DFT results

r2SCAN predicts that Pd5SnTe in P4/mmm, tetragonal has a volume-specific absorption cross-section σ_abs/V of a small sphere in H₂O (400–700 nm) of 22 μm²/μm³ and a volume-specific absorption cross-section σ_abs/V of a small sphere in H₂O (700–1350 nm) of 5.5 μm²/μm³.
r2SCAN predicts that SrRh3Cu2 in P6/mmm, hexagonal has a volume-specific absorption cross-section σ_abs/V of a small sphere in H₂O (400–700 nm) of 17 μm²/μm³ and a volume-specific absorption cross-section σ_abs/V of a small sphere in H₂O (700–1350 nm) of 3.3 μm²/μm³.
r2SCAN predicts that Sr2Al7Si in P-4m2 has a volume-specific absorption cross-section σ_abs/V of a small sphere in H₂O (400–700 nm) of 9.2 μm²/μm³ and a volume-specific absorption cross-section σ_abs/V of a small sphere in H₂O (700–1350 nm) of 4.2 μm²/μm³.
r2SCAN gives GaAl5 in Cmmm, orthorhombic a volume-specific absorption cross-section σ_abs/V of a small sphere in H₂O (400–700 nm) of 2.4 μm²/μm³ and a volume-specific absorption cross-section σ_abs/V of a small sphere in H₂O (700–1350 nm) of 1.0 μm²/μm³.
r2SCAN predicts that RhSn3 in Cmce, orthorhombic has a volume-specific absorption cross-section σ_abs/V of a small sphere in H₂O (400–700 nm) of 11 μm²/μm³ and a volume-specific absorption cross-section σ_abs/V of a small sphere in H₂O (700–1350 nm) of 3.6 μm²/μm³.
r2SCAN predicts that Mg3PdAu2Ga3 in P-62m, hexagonal has a volume-specific absorption cross-section σ_abs/V of a small sphere in H₂O (400–700 nm) of 15 μm²/μm³ and a volume-specific absorption cross-section σ_abs/V of a small sphere in H₂O (700–1350 nm) of 3.0 μm²/μm³.
r2SCAN predicts that Pd5BiSe in P4/mmm, tetragonal has a volume-specific absorption cross-section σ_abs/V of a small sphere in H₂O (400–700 nm) of 16 μm²/μm³ and a volume-specific absorption cross-section σ_abs/V of a small sphere in H₂O (700–1350 nm) of 4.7 μm²/μm³.
r2SCAN gives Sr2Al7Sn in P-4m2, tetragonal a volume-specific absorption cross-section σ_abs/V of a small sphere in H₂O (400–700 nm) of 9.1 μm²/μm³ and a volume-specific absorption cross-section σ_abs/V of a small sphere in H₂O (700–1350 nm) of 4.0 μm²/μm³.